CrF3 (chromic fluoride) [#167] by B3LYP → unit cell volume (hexagonal axes) 309.8 Å³, number of atoms in the cell 24
LiAg2VO4 [I4/mmm] by r2SCAN → volume of the conventional unit cell 453.4 Å³, number of formula units Z 4, volume per atom 14.17 Å³
KLi2SbSe2S2 [#42] by r2SCAN → volume of the conventional unit cell 824.1 Å³, number of atoms in the cell 32, volume per atom 25.75 Å³
ordered Ga0.5Al0.5N [#156] by PBE → cell volume V (12 atoms) 134.4 Å³
Sn4Zn2S3Se3 [P3m1] by LDA → unit cell volume (12 atoms) 333.5 Å³
In3Al4As4Sb3 [#160] by PBEsol → unit cell volume (hexagonal axes) 1168 Å³, number of formula units Z 3
NaLiAu2Pb2Te4 [#3] by r2SCAN → cell volume V 310.5 Å³, number of formula units Z 1, volume per atom 31.05 Å³
TiNb2Mo3 [#38] by r2SCAN → unit cell volume (Z = 2) 197.4 Å³
CaY2ZrO6 [R3] by PBEsol → volume of the conventional unit cell (hexagonal axes) 415.0 Å³, number of atoms in the cell 30
Mg2CdZn2O5 [#44] by PBEsol → unit-cell volume 251.7 Å³, number of formula units Z 2, volume per atom 12.59 Å³
Cd2LaZn3 [#191] by LDA → volume of the conventional unit cell 114.4 Å³, number of formula units Z 1
CsTlHBr [P4mm] by PBE → volume of the unit cell (4 atoms) 155.8 Å³, volume per atom 38.94 Å³
Sr2PdAl [#160] by PET-OMat-S (machine-learned potential) → volume of the conventional unit cell (hexagonal axes, 12 atoms) 417.7 Å³
Sc2NiBi [Amm2] by r²SCAN+rVV10 → cell volume 166.7 Å³, number of formula units Z 2, volume per atom 20.83 Å³
BaTaAg [#164] by r2SCAN → volume of the unit cell (78 atoms) 2600 Å³
Co2PtNi6 [#12] by PBEsol → unit cell volume (Z = 2) 197.8 Å³, volume per atom 10.99 Å³